Simulation summary

Formula, System, Method, Remark, Result
melt-quenched amorphous O₆₆.₆₇Hf₁₆.₆₇Si₁₆.₆₇, N_O, HSE06 hybrid DFT, this method missed its lab check; a learned potential made the glass, standard deviation over sites of the vertical level above valence band (charge 0 to -1) 0.21 eV; standard deviation over sites of the vertical level above valence band (charge -1 to 0) 0.35 eV
melt-quenched amorphous O₆₀In₄₀, N_O, HSE06 hybrid DFT, this method missed its lab check; a learned potential made the glass; often inside a band, standard deviation over sites of the vertical level above valence band (charge 0 to -1) 0.30 eV